Computed values

formula & symmetry & method & result \\
\hline
CaGaAlS4 & No. 125 & PBEsol & volume of the conventional unit cell (14 atoms) 297.8 Å³ \\
Zr3NbAsTe3 & P-6m2 & r2SCAN & volume of the conventional unit cell (Z = 1) 180.8 Å³ \\